{"compound": "Au2Rb6Se", "space_group": "R-3m, rhombohedral", "method": "r²SCAN+rVV10", "net magnetic moment [μB/formula unit]": 0.00}
{"compound": "MnN", "space_group": "I4/mmm", "method": "HSE06", "magnetic moment per formula unit [μB]": 0.00}
{"compound": "La2FeAs4", "space_group": "P21", "method": "r2SCAN", "magnetic moment per formula unit [μB]": 0.00}
{"compound": "1T-MnSe2", "method": "r²SCAN+rVV10", "magnetic moment [μB/formula unit]": 3.02}
{"compound": "Sc2NiCu", "space_group": "P21/m", "method": "r2SCAN", "total spin moment per formula unit [μB]": 0.00}
{"compound": "MgTh2O2Te3", "space_group": "I4/mmm", "method": "r²SCAN+rVV10", "net magnetic moment [μB per formula unit]": 0.00}
{"compound": "AgMg8Li3", "space_group": "C2/m, monoclinic", "method": "r2SCAN", "net moment per formula unit [μB]": 0.00}
{"compound": "AgMgInBr6", "space_group": "P312", "method": "optB86b-vdW", "total spin moment [μB/formula unit]": 0.00}